Calculations on beta-NaFeO2-type LiInSe₂ with r²SCAN+rVV10 yield a unit-cell volume (Z = 4) of 414.7 Å³.
With DFT (PBE), we obtain for Ni2In3 in P-3m1 a unit-cell volume (5 atoms) of 91.35 Å³.
Calculations on Hf₄InAlN₂ in P-6m2 with r2SCAN meta-GGA yield a unit-cell volume of 129.4 Å³ and a number of formula units Z of 1.
With r²SCAN+rVV10, we obtain for Bi₂Ge₂S₅ in P-3m1 a unit-cell volume of 208.9 Å³ and a number of formula units Z of 1.